Computed values

Q: What does DFT (r2SCAN) give for Hf2Ag intermetallic (I4/mmm)?
A: The mean Hf Bader volume is 18.4 Å^3 and the mean Ag Bader volume is 23.2 Å^3.

Task: estimate the r2SCAN+U result for the barium manganese platinum oxide Ba3Mn2PtO9 (R-3m).
Answer: mean Ba Bader volume 22.0 Å^3, mean Mn Bader volume 6.7 Å^3, mean Pt Bader volume 12.5 Å^3 and mean O Bader volume 12.2 Å^3